* La3Pd6Zn2Al [P-3m1, trigonal]: PBEsol cell volume V (Z = 1) 239.2 Å³
* RaHfN2 [I-42d, tetragonal]: r2SCAN cell volume V (Z = 4) 321.3 Å³
* Pt2CoAl2 [I4/mmm, tetragonal]: PET-OMat-S (machine-learned potential) unit cell volume 145.1 Å³, number of atoms in the cell 10
* CdIn2S4 [Fd-3m]: r2SCAN volume of the unit cell 1302 Å³, number of atoms in the cell 56, volume per atom 23.25 Å³
* InSnBi [P3m1, trigonal]: SevenNet-l3i5 (machine-learned potential) volume of the unit cell 88.22 Å³, number of formula units Z 1
* TaNbP2 [P-6, hexagonal]: PBEsol conventional cell volume 211.4 Å³, number of formula units Z 3
* ε-Cu3Sn [Pmmn, orthorhombic]: PBEsol unit cell volume 110.8 Å³, number of atoms in the cell 8
* Cu2InAlTe4 [I-4, tetragonal]: PBEsol unit cell volume 450.0 Å³, number of formula units Z 2
* ZnAlPS [R3m, rhombohedral]: r2SCAN volume of the conventional unit cell (hexagonal axes) 240.2 Å³, number of atoms in the cell 12
* CaZnSn2O6 [R3, rhombohedral]: rigid-ion Morse (force field) unit-cell volume (hexagonal axes) 368.0 Å³, number of atoms in the cell 30, volume per atom 12.27 Å³
* HfGeSe4 [I41/a, tetragonal]: r2SCAN unit-cell volume (Z = 4) 545.9 Å³
* Mg6Ir2Au [P-3m1, trigonal]: HSEsol unit cell volume 148.9 Å³, number of atoms in the cell 9
* FeAsI [Pmn21, orthorhombic]: SevenNet-0 (machine-learned potential) volume of the conventional unit cell 116.4 Å³, number of formula units Z 2
* C26H17I2NO4 [P-1]: r2SCAN+D3(BJ) (remark: doubtful: the cell isn't fully relaxed) conventional cell volume (100 atoms) 1136 Å³
* PtRhCo8 [P4/m, tetragonal]: PBEsol conventional cell volume 113.0 Å³, number of formula units Z 1
* PtTiSi [F-43m, cubic]: PBEsol unit cell volume (Z = 4) 193.7 Å³
* Ga4P2AsSb [Cm, monoclinic]: GFN1-xTB (tight binding) conventional cell volume 388.5 Å³, number of atoms in the cell 16
* cadmium sulfide (CdS) [R3m, rhombohedral]: PBE unit cell volume (hexagonal axes) 1255 Å³, number of formula units Z 24
* Ti4Al3 [Cmmm]: r2SCAN conventional cell volume 226.4 Å³, number of atoms in the cell 14, volume per atom 16.17 Å³
* C7H5I2NO2 [P-1]: HSE06+D3(BJ) volume of the unit cell 450.6 Å³, number of formula units Z 2, volume per atom 13.25 Å³
* Ta2AgF12 [P-1, triclinic]: r2SCAN+D3(BJ) cell volume (15 atoms) 215.1 Å³
* Cu2HgZrSe2Te2 [Fmm2, orthorhombic]: LDA conventional cell volume (32 atoms) 830.9 Å³, volume per atom 25.97 Å³
* NaLi3Cl4 [Pm-3m, cubic]: PBE volume of the conventional unit cell 150.7 Å³, number of atoms in the cell 8
* ScZrAg4 [P4/mmm, tetragonal]: HSE06 volume of the conventional unit cell 113.2 Å³, number of formula units Z 1
* SrPbIn2Ge8N14 [P3]: r2SCAN unit cell volume 331.5 Å³, number of formula units Z 1
* TiRh3H [Pm-3m, cubic]: r2SCAN unit cell volume (5 atoms) 58.10 Å³
* Sc2Co3Pt [R-3m, rhombohedral]: r2SCAN unit cell volume (hexagonal axes) 264.8 Å³, number of formula units Z 3
* hexagonal gallium(II) sulfide: PBE+D4 unit-cell volume (8 atoms) 169.2 Å³, volume per atom 21.16 Å³
* Ir4B3 [Immm, orthorhombic]: r2SCAN unit-cell volume (14 atoms) 164.4 Å³
* body-centered cubic vanadium: LDA volume of the conventional unit cell (2 atoms) 25.34 Å³
* HgMgSeTe [P-4m2, tetragonal]: r2SCAN unit cell volume (8 atoms) 248.4 Å³
* Sc8SnGe3N2 [Amm2, orthorhombic]: PBEsol volume of the conventional unit cell 513.6 Å³, number of atoms in the cell 28